crystal & space group & theory & result \\
\hline
C₁₀H₈BF₂N₂ & P-1, No. 2 & r²SCAN+D3(BJ) & unit cell volume (Z = 2) 435.9 Å³ \\
Sc4Ni5Si & P4/m & r²SCAN & unit cell volume (10 atoms) 146.0 Å³; volume per atom 14.60 Å³ \\
lead(II) zirconate (PbZrO₃) & Pnma, No. 62 & GGA-PBE & cell volume 292.1 Å³; number of atoms in the cell 20 \\
CsRbAu₂O₂ & Immm, No. 71 & GGA-PBEsol & volume of the unit cell 597.3 Å³; number of atoms in the cell 24; volume per atom 24.89 Å³ \\
Ga2Ti7O6 & C2/m & r²SCAN & cell volume V 354.6 Å³; number of atoms in the cell 30; volume per atom 11.82 Å³ \\
In₅AlP₆ & R3, No. 146 & r²SCAN & unit cell volume (hexagonal axes, 36 atoms) 890.6 Å³ \\
Hf₈C₄N & R-3m, No. 166 & r²SCAN & cell volume V (hexagonal axes, 39 atoms) 584.6 Å³; volume per atom 14.99 Å³ \\
Zr5Sn3 & P63/mcm & PET-MAD (a learned potential that was trained on r²SCAN), at its own relaxed structure and not DFT's & conventional cell volume 364.3 Å³; number of atoms in the cell 16; volume per atom 22.77 Å³ \\
LaAlWO₆ & P312, No. 149 & r²SCAN & unit cell volume 115.2 Å³; number of formula units Z 1; volume per atom 12.80 Å³ \\
RbTlSe & P4/nmm, No. 129 & r²SCAN+rVV10 & cell volume V 208.0 Å³; number of formula units Z 2; volume per atom 34.67 Å³ \\
Ba3(O2)7 & C2/m & r²SCAN+rVV10 & cell volume V (Z = 2) 508.6 Å³ \\
In₂NP & P3m1, No. 156 & PBE+D4 & volume of the unit cell (4 atoms) 82.25 Å³; volume per atom 20.56 Å³ \\
ZnCdHg₂Te₄ & Cm, No. 8 & PET-OMAD-S (machine-learned potential) & unit cell volume 1049 Å³; number of formula units Z 4 \\
InGaPAs & P3m1 & PET-OMat-S (machine-learned potential) & unit cell volume (4 atoms) 100.6 Å³; volume per atom 25.14 Å³ \\
CuBiTe₂ & R3m, No. 160 & PET-MAD-S 1.6 (machine-learned potential) & unit-cell volume (hexagonal axes) 396.8 Å³; number of formula units Z 3 \\
K₂Hf(IO₃)₆ & R-3, No. 148 & r²SCAN & unit-cell volume (hexagonal axes) 1298 Å³; number of formula units Z 3 \\